{"formula": "NiPtMoTa", "sg": "No. 47", "xc": "TM", "volume of the conventional unit cell [Å³]": 58.05, "number of atoms in the cell": 4}
{"formula": "PtPdSb2", "sg": "No. 164", "xc": "OFR2", "unit cell volume [Å³]": 81.78, "number of atoms in the cell": 4, "volume per atom [Å³]": 20.45}
{"formula": "Ga4AsSb3", "sg": "No. 25", "xc": "OFR2", "cell volume V (8 atoms) [Å³]": 212.4}
{"formula": "CaMgNi4", "sg": "F-43m", "xc": "r2SCAN", "volume of the conventional unit cell (24 atoms) [Å³]": 335.0}
{"formula": "In7BiAs8S32", "sg": "No. 82", "xc": "HSEsol", "unit cell volume (96 atoms) [Å³]": 2473, "volume per atom [Å³]": 25.76}
{"formula": "Zn4TeS3", "sg": "No. 215", "xc": "optB88-vdW", "unit-cell volume [Å³]": 180.0, "number of atoms in the cell": 8, "volume per atom [Å³]": 22.50}
{"formula": "Bi5Pd3Sr2", "sg": "No. 72", "xc": "r2SCAN+rVV10", "unit cell volume (40 atoms) [Å³]": 1079, "volume per atom [Å³]": 26.97}
{"formula": "PtPr", "sg": "No. 62", "xc": "r2SCAN+rVV10", "unit cell volume [Å³]": 194.0, "number of atoms in the cell": 8}